r²SCAN with spin-orbit coupling run on PoSb₂Se₂ (R3̄m) finished: energy gap at the r²SCAN level with spin–orbit interaction = 0.05 eV
r²SCAN run on iron tetrafluoride (I4/mmm) finished: crystallographic density Dx = 3.59 g/cm³, E_coh = 3.81 eV per atom